DFT results

crystal	symmetry	theory	result
LaLiNb2O7	I-4m2, no. 119	PBEsol	conventional cell volume (22 atoms) 292.6 Å³
HgPt3	Pm-3m, no. 221	optB88-vdW	conventional cell volume 67.88 Å³; number of atoms in the cell 4
AuPd2	Cmcm, no. 63	PBEsol	conventional cell volume (12 atoms) 183.9 Å³
SrBe3O4	P-62c	r²SCANh	conventional cell volume (Z = 2) 161.4 Å³; volume per atom 10.09 Å³
Cl6CrTc	R3, no. 146	r²SCAN+U	conventional cell volume (hexagonal axes) 580.3 Å³; number of formula units Z 3
GeMg3Pd3Sb2	P3m1, no. 156	r²SCAN	conventional cell volume (Z = 1) 180.0 Å³
quaternary Heusler CoMnRhSn	F-43m, no. 216	r²SCAN	conventional cell volume (Z = 4) 231.0 Å³
SnHfSi2O8	P2/m	PET-OMAD-S+D3(BJ) (machine-learned potential)	conventional cell volume 118.7 Å³; number of formula units Z 1
Cs2S2O6 (cesium dithionate)	P63mc, no. 186	r²SCAN	conventional cell volume (20 atoms) 407.8 Å³
In4Rh3	R-3m, no. 166	MACE-MPA-0 (machine-learned potential)	conventional cell volume (hexagonal axes, 21 atoms) 396.5 Å³
AsGaInSb	Pmm2, no. 25	MACE-MPA-0 (machine-learned potential)	conventional cell volume 119.2 Å³; number of formula units Z 1
hieratite (potassium fluorosilicate)	-	r²SCAN	conventional cell volume (36 atoms) 515.2 Å³
Cd2Ni3Si	R-3m, no. 166	HSE06	conventional cell volume (hexagonal axes) 245.3 Å³; number of formula units Z 3
AgBaSn3	I4mm, no. 107	r²SCAN+rVV10	conventional cell volume 284.9 Å³; number of atoms in the cell 10
Al2Ga3InN6	Cm, no. 8	PET-MAD-S 1.6 (machine-learned potential)	conventional cell volume (Z = 2) 280.7 Å³
K2Pt3S4	Fddd	PBEsol	conventional cell volume 1678 Å³; number of atoms in the cell 72; volume per atom 23.30 Å³
AlIn2Sb3	Cm, no. 8	vdW-DF3-opt1	conventional cell volume (12 atoms) 311.1 Å³
CsMnI3	P63/mmc	PBE	conventional cell volume (Z = 2) 422.8 Å³
YIn2AlN4	I4/mmm	r²SCAN	conventional cell volume (16 atoms) 195.6 Å³; volume per atom 12.22 Å³
CaAu4Bi4	I4/m	PBEsol	conventional cell volume 467.3 Å³; number of formula units Z 2
C8H6BrN3O2	P-1, no. 2	rVV10	conventional cell volume 425.5 Å³; number of formula units Z 2
GeIn	F-43m, no. 216	PBEsol	conventional cell volume (Z = 4) 229.0 Å³; volume per atom 28.63 Å³
InGaAl2Sb4	I-4	HSE06	conventional cell volume 488.9 Å³; number of atoms in the cell 16; volume per atom 30.56 Å³
ordered In0.5Ga0.5Te	P3m1, no. 156	rev-vdW-DF2	conventional cell volume 399.5 Å³; number of atoms in the cell 12
Sr2Ca3IrPd	P-1	r²SCAN	conventional cell volume (14 atoms) 433.6 Å³
YBr3 (yttrium(III) bromide)	C2/m, no. 12	rVV10	conventional cell volume 550.9 Å³; number of atoms in the cell 16
Li2O4RhSc	P2/m, no. 10	SevenNet-l3i5 (machine-learned potential)	conventional cell volume (Z = 1) 79.56 Å³
hexagonal tantalum diboride	-	PET-MAD-S 1.6 (machine-learned potential)	conventional cell volume (Z = 1) 27.36 Å³; volume per atom 9.121 Å³
Hf3N4Sc2	P-3m1, no. 164	r²SCAN	conventional cell volume (9 atoms) 114.8 Å³
NbCo3Si2	P4/mmm	MACE-MPA-0 (machine-learned potential)	conventional cell volume 71.19 Å³; number of formula units Z 1; volume per atom 11.87 Å³
AsInTe3	R3m, no. 160	rev-vdW-DF2	conventional cell volume (hexagonal axes, 15 atoms) 442.0 Å³; volume per atom 29.47 Å³
CoPd	Pm-3m, no. 221	PBE	conventional cell volume (Z = 1) 27.01 Å³